| Crystal | Space group | Case | Theory | Remark | Result |
|---|---|---|---|---|---|
| BiTeF | P63mc | - | DFT-LDA | - | volume 25.9 Å³/atom |
| cubic InP | F-43m | phosphorus–indium divacancy (V(P)–V(In)) | HSE06 hybrid DFT | - | (+/0) CTL above the VBM 0.29 eV; (+/0) CTL below the CBM 1.06 eV; (0/2−) CTL above the VBM 0.97 eV; (0/2−) CTL below the CBM 0.38 eV |
| melt-quenched amorphous (GeO2)0.737(Nb2O5)0.17(TiO2)0.094 | - | - | r²SCAN+rVV10 | a learned potential made the glass | mass density 3.802 g/cm^3; Young's modulus of elasticity 51.457 GPa; mean coordination of the cations 4.539; mean nearest-neighbour bond distance 1.822 Å; energy of formation -2.182 eV atom⁻¹ |
| Sr3AlO4F | I4/mcm | - | r²SCAN+rVV10 | - | ρ 4.93 g/cm^3; energy relative to the most stable decomposition products -32 meV per atom; E_coh 5.84 eV atom⁻¹ |
| CsFeI3 | C2/c | - | r²SCAN+U+rVV10 | - | K/G 2.63; longitudinal speed of sound 2.22 km s⁻¹; transverse elastic wave velocity vt 1.11 km s⁻¹; average sound velocity 1.25 km s⁻¹; θ_Debye 110 K; κL,min 0.22 W/m·K |
| Sc5In4 | P63/mcm | - | r2SCAN meta-GGA | - | μ0M 0.054 T; spin polarization at the Fermi level 18 % |
| SnGe3Si6 | Imm2 | - | DFT (PBEsol) | - | lowest optical phonon frequency at Γ (imaginary shown as negative) 50.82 cm⁻¹ |
| RbLu(SeO4)2 | P-3 | - | r2SCAN meta-GGA | - | effective mass of electrons 0.61 m_e |
| Y6SeS5 | C2/m | - | r2SCAN meta-GGA | - | C_abs/V of a small sphere in water (400–700 nm) 61 μm²/μm³; C_abs/V of a small sphere in water (700–1350 nm) 3.4 μm²/μm³ |
| Cs2SrThO4 | P2/m | - | r²SCAN shifted to the HSE06 gap | - | zero-frequency electronic refractive index 1.86; ion-clamped dielectric constant 3.48; index of refraction at 589 nm 1.90; optical birefringence (λ → ∞) 0.053; optical birefringence at 589 nm 0.056; V-number 38 |
| Mg5TeSe4 | I-4m2 | Mg migration by the vacancy mechanism, charge: 2, path: the easiest that leads in all three directions | r²SCAN+rVV10 on a learned potential's paths | - | energy barrier for 3D migration 0.86 eV |
| ZrMn4Al8 | I4/mmm | - | r2SCAN meta-GGA | - | C11 255 GPa; C12 39.7 GPa; C13 49.8 GPa; C33 211 GPa; C44 78.7 GPa; C66 62.9 GPa |